Calculated properties

| Compound | Space group | Case | Functional | Result |
|---|---|---|---|---|
| LiIn5Se8 | P-42m | - | r2SCAN+rVV10 | average Li Bader charge 0.88 e; average In Bader charge 1.12 e; average Se Bader charge -0.81 e |
| Tb3WO6(BO3) | P63 | Tb on W's site | r2SCAN with HSE06 band edges | zero-phonon line (ZPL) for electron capture at q = -2 2.87 eV; lattice relaxation energy for electron capture by the -2 charge state 1.17 eV; ⟨ħω⟩ (e⁻ capture, initial q = -2) 47 meV; lower bound to the Huang-Rhys S factor for electron capture at a centre in charge state -2 24.7; classical ΔE$_b$ for nonradiative electron capture at charge -2 0.61 eV; E$_{em}$ (radiative e⁻ capture, initial charge -2) 1.70 eV |